Computed values

Cr$_2$Ba$_3$S$_6$ in R$\bar{3}$c | r2SCAN with spin–orbit coupling | magnetocrystalline anisotropy K: -0.16 MJ/m³ | magnetic anisotropy energy (MAE): -0.13 meV per magnetic atom